r2SCAN meta-GGA gives a Ga dopant on an Al site in amorphous O62.5Al25Hf12.5 (mean over sites, Fermi level at the valence band's top, against α-Ga and fcc Al) (remark: the same calculation in HSE06 failed its lab check; a learned potential made the glass) a defect formation energy E_f in the +1 charge state of 2.89 eV, a defect formation energy E_f in the 0 charge state of 3.00 eV, a defect formation energy E_f in the -1 charge state of 7.55 eV and a defect formation energy E_f in the -2 charge state of 11.12 eV.
r2SCAN meta-GGA gives a Ti interstitial defect in amorphous N57.14Si42.86 (mean over sites, Fermi level at the valence band's top, against ω-Ti) (remark: the same calculation in HSE06 failed its lab check in oxides; a learned potential made the glass) a defect formation energy E_f in the +3 charge state of -2.67 eV, a defect formation energy E_f in the +2 charge state of -2.30 eV, a defect formation energy E_f in the +1 charge state of -0.82 eV and a defect formation energy E_f in the 0 charge state of 0.89 eV.